Calculated properties

## NH4Br (space group Imm2)
r2SCAN+D3(BJ)-ATM results
unit-cell volume (Z = 2): 156.0 Å³

## HfCo2Au (space group P4/mmm, No. 123)
DFT (r2SCAN) results
unit cell volume: 56.61 Å³
number of atoms in the cell: 4

## CeBiOS2 (space group P4/nmm, No. 129)
r2SCAN+rVV10 results
conventional cell volume: 217.0 Å³
number of formula units Z: 2
volume per atom: 21.70 Å³

## YSc2GaN4 (space group Pmm2)
DFT (LDA) results
unit-cell volume (Z = 1): 111.3 Å³

## Cs2NiSb2 (space group Pmma, No. 51)
DFT (r2SCAN) results
cell volume V (Z = 2): 413.8 Å³

## Ti3Co3GeSi2 (space group P-6, No. 174)
DFT (r2SCAN) results
cell volume: 116.6 Å³
number of formula units Z: 1
volume per atom: 12.96 Å³

## Cu2AsPO7 (space group Cm)
DFT (r2SCAN) results
conventional cell volume (22 atoms): 255.2 Å³

## CsK3Ag2As2 (space group Pm)
hybrid DFT (HSE06) results
unit cell volume: 259.7 Å³
number of formula units Z: 1